hexagonal erbium rhenium carbide Er12Re5C15 (P-62m) by r²SCAN (remark: 4f levels left out) => Fermi-level DOS including spin-orbit effects 0.22 per eV per atom
orthorhombic vanadium rhodium germanide VRhGe (Pnma) by r²SCAN => 3d-projected local density of states at the Fermi level per eV per vanadium atom 1.44, 4d-projected local density of states at the Fermi level per eV per rhodium atom 0.52, 4s-projected local density of states at the Fermi level per eV per germanium atom 0.032, 4p-projected local density of states at the Fermi level per eV per germanium atom 0.23
monoclinic NiY6Se3S2 (C2/m) by r²SCAN => ΔHf -1.87 eV atom⁻¹
monoclinic Pd8Si2Bi (C2/m) by r²SCAN => bulk modulus 148 GPa
cubic CaZr63 intermetallic (Im-3m) by r²SCAN => ΔHf 0.11 eV atom⁻¹
rhombohedral ordered Mg0.25Cd0.75S0.5Se0.5 (R3m), -2% (0001) biaxial strain by r²SCAN => calculated lowest direct bandgap 0.863 eV
rhombohedral lithium vanadium fluoride LiVF3 (R3c) by r²SCAN+U => in-plane electron effective mass m*ab 0.62 m₀, electron effective mass along the c axis 0.60 m₀
cubic ZrPt6Sn intermetallic (Fm-3m) by r²SCAN => net magnetic moment μ 0.00 μB/atom
monoclinic VHP2O7 (P21) by HSE06 => calculated band gap 3.18 eV
monoclinic ordered Sc2Hf0.5Ti0.5Ir3 (C2/m), -0.5% (100) biaxial strain by r²SCAN => largest Sc–ligand distance in the first coordination shell 3.389 angstrom, strain perpendicular to the (100) plane 0.436 %
PbxMg1−xSe (x = 0.889) (Fm-3m), random solid solution by r²SCAN+rVV10 => ΔHf -0.74 eV atom⁻¹
hexagonal Sc3Ni2CuZn3 intermetallic (P-62m) by r²SCAN => Ni quadrupolar coupling constant CQ (absolute value) 23.5 MHz, highest zero-field quadrupole resonance frequency of the Ni nuclei 11.7 MHz, principal component of the electric field gradient at the copper site 0.45 ×10²¹ V/m², (Vxx − Vyy)/Vzz at the Cu site 0.00, Cu quadrupolar coupling constant CQ (absolute value) 2.39 MHz, highest zero-field quadrupole resonance frequency of the Cu nuclei 1.19 MHz
alpha-manganese sulphate, evaluated at temperature T = 300 K by r²SCAN+U => κph 3.9 W m⁻¹ K⁻¹, lattice thermal conductivity κl in the absence of isotopic disorder 3.9 W m⁻¹ K⁻¹, phonon thermal conductivity κph in grains of size 100 nm 3.2 W m⁻¹ K⁻¹, lattice thermal diffusivity αL 1.7 mm²/s, isochoric heat capacity per unit volume 2.26 MJ/(m³ K), heat-capacity-weighted anharmonic linewidth-to-frequency ratio in percent 2.8
tetragonal Al2GeSe (I-42d) by r²SCAN => ΔHf -0.44 eV atom⁻¹
VW2Ru9 (P4/mmm) by r²SCAN => principal component of the electric field gradient at the vanadium site 0.28 ×10²¹ V/m², (Vxx − Vyy)/Vzz at the V site 0.00, V quadrupolar coupling constant CQ (absolute value) 0.348 MHz, highest zero-field quadrupole resonance frequency of the V nuclei 0.075 MHz, principal component of the electric field gradient at the tungsten site -0.88 ×10²¹ V/m², (Vxx − Vyy)/Vzz at the W site 0.00
Ta3ReRu (P4/mmm) by r²SCAN => Ta 5d PDOS per atom integrated over occupied states 3.9, centroid of the occupied Ta 5d PDOS (EF = 0) -2.97 eV, Re 5d PDOS per atom integrated over occupied states 6.0, centroid of the occupied Re 5d PDOS (EF = 0) -3.10 eV, Ru 4d PDOS per atom integrated over occupied states 7.3, centroid of the occupied Ru 4d PDOS (EF = 0) -3.66 eV